uranium tin phosphide USnP2 in P4/nmm by DFT (PBE) -> unit-cell volume 179.3 Å³, number of formula units Z 2
CuGaSTe in I212121 by SevenNet-l3i5 (machine-learned potential) -> cell volume V 375.0 Å³, number of atoms in the cell 16